Computed values

Crystal	Symmetry	Method	Result
AlAs8In7	P-42m	r2SCAN+rVV10	net moment 0.00 μB/formula unit
vacancy-ordered double perovskite rubidium hexachlorohafnate	Fm-3m	r2SCAN+rVV10	total magnetic moment per formula unit 0.00 μB
LaY2In2	P4/mbm	r2SCAN	total magnetic moment per formula unit 0.00 μB
NiP2Ti2	Pnma	r2SCAN	net moment 0.00 μB/formula unit